First-principles data

compound, symmetry, case, method, DMFT fractional weight of one magnetic ion species in the states at the poorer gap edge [%]
Gd₃RuO₆, Ia-3, "double counting: following, bands: pbesol, kelvin: 600", PBEsol+DMFT at 600 K, 84